Q: What does r2SCAN give for GaCo<sub>2</sub>MnN (P4/mmm, no. 123)?
A: The states at the Fermi level is 0.52 per eV per atom.

Task: estimate the r2SCAN result for Ga<sub>3</sub>NiY<sub>2</sub> (P3m1, no. 156).
Answer: states at the Fermi level 0.37 per eV per atom

Task: estimate the r2SCAN result for Mn<sub>5</sub>Si (Cmmm, no. 65).
Answer: states at the Fermi level 0.51 per eV per atom

Q: What does r2SCAN give for ZnRu<sub>2</sub>La<sub>4</sub> (R-3m, no. 166)?
A: The states at the Fermi level is 0.74 per eV per atom.

Task: estimate the r2SCAN result for Sr2Pt4Zn3Ge (P-4m2).
Answer: states at the Fermi level 0.42 per eV per atom

Task: estimate the r2SCAN result for TbCuSi (P63/mmc).
Answer: states at the Fermi level 0.39 per eV per atom

Q: What does r2SCAN give for W<sub>2</sub>Ti<sub>4</sub>C<sub>3</sub>P<sub>3</sub> (C2/c, no. 15)?
A: The states at the Fermi level is 0.32 per eV per atom.

Q: What does r2SCAN give for RhCoMnGe (F-43m, no. 216)?
A: The states at the Fermi level is 0.27 per eV per atom.

Q: What does r2SCAN+rVV10 give for ZrBaAs<sub>2</sub> (R-3m, no. 166)?
A: The states at the Fermi level is 0.13 per eV per atom.

Q: What does r2SCAN give for In<sub>3</sub>Fe<sub>2</sub>Sr (Cmcm, no. 63)?
A: The states at the Fermi level is 0.50 per eV per atom.

Q: What does r2SCAN give for Ga<sub>5</sub>IrY (P4/mmm, no. 123)?
A: The states at the Fermi level is 0.26 per eV per atom.

Q: What does r2SCAN give for CdTm<sub>2</sub>Ge<sub>2</sub> (P4/mbm, no. 127)?
A: The states at the Fermi level is 0.27 per eV per atom.

Task: estimate the r2SCAN result for Ru<sub>4</sub>LuB<sub>4</sub> (I4<sub>1</sub>/acd, no. 142).
Answer: states at the Fermi level 0.78 per eV per atom

Task: estimate the r2SCAN+rVV10 result for La2Sb (I4/mmm).
Answer: states at the Fermi level 0.91 per eV per atom

Task: estimate the r2SCAN result for ZnAg<sub>2</sub>Sr<sub>4</sub> (R-3m, no. 166).
Answer: states at the Fermi level 0.81 per eV per atom

Task: estimate the r2SCAN result for SnIrSr<sub>2</sub>N (P4/mmm, no. 123).
Answer: states at the Fermi level 0.63 per eV per atom

Q: What does r2SCAN give for Y2ScGa (P4/mmm)?
A: The states at the Fermi level is 0.56 per eV per atom.

Q: What does r2SCAN give for AlPt<sub>5</sub>Fe<sub>4</sub> (P4/mmm, no. 123)?
A: The states at the Fermi level is 0.50 per eV per atom.

Task: estimate the r2SCAN result for ZnHf<sub>2</sub>Sc (I4/mmm, no. 139).
Answer: states at the Fermi level 0.81 per eV per atom

Q: What does r2SCAN give for GdPdIn (P-62m)?
A: The states at the Fermi level is 0.54 per eV per atom.

Task: estimate the r2SCAN result for Pt<sub>6</sub>ZrSc (P4/mmm, no. 123).
Answer: states at the Fermi level 0.40 per eV per atom

Q: What does r2SCAN give for PdIrLa<sub>2</sub>P<sub>2</sub>O<sub>2</sub> (P-4m2, no. 115)?
A: The states at the Fermi level is 0.44 per eV per atom.

Task: estimate the r2SCAN result for ZnRhNi<sub>2</sub> (Cmmm, no. 65).
Answer: states at the Fermi level 0.87 per eV per atom

Task: estimate the r2SCAN result for CuInSn4 (C2/c).
Answer: states at the Fermi level 0.41 per eV per atom

Task: estimate the r2SCAN result for GaMn<sub>6</sub>YGe<sub>5</sub> (P-6m2, no. 187).
Answer: states at the Fermi level 0.55 per eV per atom

Task: estimate the r2SCAN result for RuSrBa<sub>2</sub>O<sub>6</sub> (Fm-3m, no. 225).
Answer: states at the Fermi level 0.64 per eV per atom

Task: estimate the r2SCAN result for GaLa<sub>12</sub>Si<sub>5</sub> (Immm, no. 71).
Answer: states at the Fermi level 0.79 per eV per atom

Task: estimate the r2SCAN result for Ag<sub>2</sub>MgBa<sub>2</sub> (C2/m, no. 12).
Answer: states at the Fermi level 0.65 per eV per atom

Task: estimate the r2SCAN result for CaZn2Sn2 (P21/m).
Answer: states at the Fermi level 0.15 per eV per atom

Task: estimate the r2SCAN result for In<sub>2</sub>Au<sub>9</sub>La<sub>3</sub> (Immm, no. 71).
Answer: states at the Fermi level 0.44 per eV per atom

Q: What does r2SCAN give for BaInGe (P3m1)?
A: The states at the Fermi level is 0.41 per eV per atom.

Q: What does r2SCAN give for Pt<sub>9</sub>ScSb<sub>2</sub> (P4/mmm, no. 123)?
A: The states at the Fermi level is 0.42 per eV per atom.